Computed values

Compound; Symmetry; Method; Result
AlB4Mn2W; Pmmm, No. 47; GGA-PBEsol; "unit-cell volume 72.29 Å³; number of atoms in the cell 8"
TiFe6Ge6; P6/mmm; PET-OMat-S (machine-learned potential); "unit cell volume (13 atoms) 174.9 Å³; volume per atom 13.46 Å³"